According to GFN1-xTB (tight binding), Ga3PAs2 (P3m1) has a unit cell volume (12 atoms) of 282.1 Å³.
According to PET-OMat-S (machine-learned potential), hexagonal VHfN$_{2}$ (P$\bar{6}$m2) has a unit cell volume of 48.69 Å³ and a number of formula units Z of 1.
According to r²SCAN, orthorhombic CdSr$_{2}$Sb$_{2}$ (Cmc2$_{1}$) has a unit cell volume (Z = 4) of 682.9 Å³.
At the r2SCAN+rVV10 level, orthorhombic Pd$_{2}$AuAgSr$_{2}$Si$_{4}$ (C222) shows a unit cell volume of 379.1 Å³, a number of atoms in the cell of 20 and a volume per atom of 18.96 Å³.
According to r²SCAN, hexagonal Sn$_{2}$Al$_{3}$AuLa$_{3}$ (P$\bar{6}$2m) has a unit cell volume of 229.7 Å³ and a number of atoms in the cell of 9.
At the r²SCAN level, trigonal RuScYO$_{6}$ (P$\bar{3}$1c) shows a unit cell volume (18 atoms) of 226.4 Å³.
At the MACE-MPA-0 (machine-learned potential) level, cubic perovskite PbGeO$_{3}$ shows a unit cell volume of 59.89 Å³ and a number of formula units Z of 1.
At the optB88-vdW level, CsCl-type LaMg shows a unit cell volume (Z = 1) of 61.37 Å³ and a volume per atom of 30.69 Å³.
At the PET-OMat-S (machine-learned potential) level, tetragonal CuNiCo (I4mm) shows a unit cell volume (Z = 2) of 66.87 Å³.
According to EAM (force field), Ti2WAl9 (Fmmm) (remark: doubtful: it relaxed to a cell whose proportions differ from the given one's by over 8%) has a unit cell volume of 807.4 Å³ and a number of atoms in the cell of 48.
At the LDA level, SbGa2N3 (P3m1) shows a unit cell volume of 153.3 Å³ and a number of atoms in the cell of 12.
At the MACE-MPA-0+D3(BJ) (machine-learned potential) level, tetragonal Sn$_{2}$ZrGeO$_{8}$ (I$\bar{4}$) shows a unit cell volume (24 atoms) of 266.2 Å³.
At the SevenNet-l3i5 (machine-learned potential) level, tetragonal CoPt$_{2}$Mo (P4/mmm) shows a unit cell volume of 57.46 Å³, a number of formula units Z of 1 and a volume per atom of 14.37 Å³.
According to r²SCAN, rhombohedral Pt$_{2}$V$_{3}$Nb$_{3}$ (R32) has a unit cell volume (hexagonal axes) of 373.1 Å³, a number of atoms in the cell of 24 and a volume per atom of 15.54 Å³.
At the r²SCAN level, PrMn₃Te₂O₁₂ (P1, No. 1) shows a unit cell volume of 222.3 Å³, a number of formula units Z of 1 and a volume per atom of 12.35 Å³.
According to BLYP+D3(BJ)+SOC, rhombohedral SbAsN$_{6}$ (R3) has a unit cell volume (hexagonal axes, Z = 3) of 288.3 Å³ and a volume per atom of 12.01 Å³.
According to r²SCAN, monoclinic TiPaLiO$_{5}$ (C2/c) has a unit cell volume (32 atoms) of 464.3 Å³ and a volume per atom of 14.51 Å³.
According to GGA-PBEsol, Cd4Te3Se (Cm) has a unit cell volume of 522.8 Å³ and a number of formula units Z of 2.
At the r2SCAN+D4 level, rhombohedral GeP (R3m) shows a unit cell volume (hexagonal axes, 42 atoms) of 853.4 Å³.
At the r²SCAN level, rhombohedral ErLa$_{3}$O$_{6}$ (R$\bar{3}$) shows a unit cell volume (hexagonal axes, Z = 6) of 1039 Å³.
At the SevenNet-0 (machine-learned potential) level, IrBiSb (P21/c) shows a unit cell volume (Z = 4) of 292.1 Å³.
At the GGA-PBEsol level, hexagonal AlZr$_{6}$SiC$_{4}$ (P$\bar{6}$m2) shows a unit cell volume of 182.9 Å³ and a number of formula units Z of 1.
According to GGA-PBEsol, tetragonal AlGa$_{3}$Sr (I4mm) has a unit cell volume of 208.4 Å³ and a number of atoms in the cell of 10.
At the PET-OMAD-S (machine-learned potential) level, trigonal AlGa$_{2}$BP$_{4}$ (P3m1) shows a unit cell volume (8 atoms) of 143.6 Å³.